{"compound": "TaHfC", "space_group": "R3m, No. 160", "method": "SevenNet-0 (machine-learned potential)", "cell volume (hexagonal axes, Z = 3) [Å³]": 136.1}
{"compound": "AlCoCu4Li2Cs4F24", "space_group": "P1, No. 1", "method": "r2SCAN+U", "cell volume [Å³]": 517.3, "number of formula units Z": 1}
{"compound": "cubic double perovskite TaBiBa2O6", "method": "MACE-MPA-0+D3(BJ) (machine-learned potential)", "cell volume [Å³]": 648.7, "number of atoms in the cell": 40, "volume per atom [Å³]": 16.22}
{"compound": "Te", "space_group": "Pm-3m", "method": "PBE", "cell volume [Å³]": 32.51, "number of atoms in the cell": 1}
{"compound": "AuYSr2O6", "space_group": "Fm-3m, No. 225", "method": "optPBE-vdW", "cell volume (Z = 4) [Å³]": 580.7}
{"compound": "TiCr2Ag2Se6", "space_group": "P-31m, No. 162", "method": "PBEsol", "cell volume (11 atoms) [Å³]": 220.4}
{"compound": "L12 Pt3Al", "method": "MACE-MPA-0 (machine-learned potential)", "cell volume [Å³]": 60.38, "number of formula units Z": 1}
{"compound": "Ge2ScGaTe5", "space_group": "R3m, No. 160", "method": "LDA", "cell volume (hexagonal axes) [Å³]": 723.1, "number of formula units Z": 3}